formula, symmetry, system, method, remark, result
KNiCl3 (potassium nickel trichloride), "Pm-3m, #221", -, PBEsol+DMFT, not the ground state, largest long-lived d-shell local moment in the paramagnetic state 1.854 μB; highest instantaneous on-site magnetic moment of the d electrons 1.892 μB
ZnNi2ZrO5, "Cm, #8", -, r²SCAN+U, -, calculated Eg^dir 2.85 eV
K3MoCr2H12, C2/m, -, DFT-r2SCAN, the magnetic order is undecided, max. atomic moment 2.06 μB; magnetization 0.00 T
Ba3Mg2Cu2As4, P-3m1, -1% uniaxial strain along [11-20], TASK, -, calculated minimum direct band gap 1.331 eV
Ca2GeB2O7, "P-42_1m, #113", -, DFT-r2SCAN, -, vibrational Helmholtz energy A_vib at 50 K 92 meV/atom; vibrational Helmholtz energy A_vib at 100 K 91 meV/atom; vibrational Helmholtz energy A_vib at 200 K 86 meV/atom; vibrational Helmholtz energy A_vib at 298 K 74 meV/atom; vibrational Helmholtz energy A_vib at 600 K 8 meV/atom; vibrational Helmholtz energy A_vib at 1000 K -131 meV/atom
C6H8CdCl2N2, P21/m, -, DFT-HSE06, -, calculated energy band gap 4.21 eV
Nb3Si, "I-4, #82", "(110) surface, Nb-terminated, with Nb and Nb beneath", DFT-r2SCAN, -, mean tensile surface stress (τ11 + τ22)/2 0.6 N/m
AcMgIO6, "P312, #149", -, DFT-r2SCAN, -, calculated Eg^dir 3.53 eV; calculated E_gap with SO coupling 3.35 eV